| Formula | Symmetry | System | Theory | PBEsol rms displacement of Ag along one axis at 298 K [angstrom] |
|---|---|---|---|---|
| RbAgSe | P4/nmm | element: Ag | PBEsol, harmonic | 0.193 |